## La3B2N3 (No. 10)
Boltzmann equation in r²SCAN results
share of the lattice thermal conductivity that is tunnelling between modes at 300 K by the Boltzmann equation in r2SCAN: 4.62 %
mean width of the phonons, as a share of their frequency, in r2SCAN at 300 K: 2.7 %

## Na3Sc3CrTe8 (No. 166)
r²SCAN+rVV10 results
band centre from the Fermi level (filled shells, Te 5p): -2.03 eV

## enargite-type Cu3SbS4
r2SCAN results
states at Fermi level with spin-orbit coupling: 0.03 per eV per atom

## Hf3Pd2AuAl3 (P-62m)
r2SCAN results
plasma frequency: 2.92 eV
rms Fermi velocity: 3.62 ×10⁵ m/s
resistivity times mean free path: 22.4 ×10⁻¹⁶ Ω m²
lowest plasma frequency: 2.03 eV
highest plasma frequency: 4.17 eV
resistivity times mean free path along best axis: 11.0 ×10⁻¹⁶ Ω m²

## CaScAs (No. 129)
r2SCAN results
largest spin moment within a sphere: 0.34 μB

## NaVO3 (sodium trioxovanadate(V)) (No. 161)
a fit to the RPA's screening (on r²SCAN's bands) results
inverse range of the screening: 1.37 Å⁻¹

## C15H9ClN4O (P-1)
r²SCAN+rVV10 results
energy above hull: 340 meV/atom
cohesive energy: 5.31 eV/atom
density: 1.52 g/cm³

## C3H10N10O2 (No. 2)
r²SCAN+rVV10 shifted to the HSE06 gap results
onset of direct absorption at 1 per μm: 4.41 eV
calculated onset above band gap: 0.03 eV
onset of direct absorption at 10 per μm: 4.45 eV
direct absorption at 589 nm: 0.00 per μm
efficiency of an ideal solar cell 0.5 μm thick by direct absorption: 0.0 %